DFT results

[r2SCAN] monoclinic wolframite-type CuWO₄ [P2/c, no. 13]: magnetic moment per formula unit = 0.00 μB
[r2SCAN] W₄Re [Fmmm, no. 69]: magnetic moment per formula unit = 0.00 μB
[r2SCAN] Mn₂Co₂NiPtGa₂ [P-4m2, no. 115]: magnetic moment per formula unit = 10.19 μB
[r2SCAN] LiNi2O4 [Fd-3m] (remark: the magnetic order is undecided): magnetic moment per formula unit = 0.00 μB
[optB86b-vdW+U] Au₂CrInO₄ [C2/m, no. 12] (remark: not the ground state): magnetic moment per formula unit = 0.00 μB
[r2SCAN] Ca3ScSi8 [P-4m2]: magnetic moment per formula unit = 0.00 μB
[PBE] Sc₃Nb₂Ni₁₅ [R-3m, no. 166]: magnetic moment per formula unit = 0.00 μB
[PBE] BaNiO3-type BaTiSe₃: magnetic moment per formula unit = 0.00 μB
[r²SCAN+U] Li₈Mn₃Hf₄O₁₅ [Cm, no. 8]: magnetic moment per formula unit = 0.00 μB
[r2SCAN] Tm₂PtCu₃ [R-3m, no. 166] (remark: 4f moments left out): magnetic moment per formula unit = 0.00 μB
[HSE06] L12 ScPt₃ [Pm-3m, no. 221]: magnetic moment per formula unit = 0.29 μB
[PBE] FeNi₂ZnAl₂ [Pm, no. 6]: magnetic moment per formula unit = 0.34 μB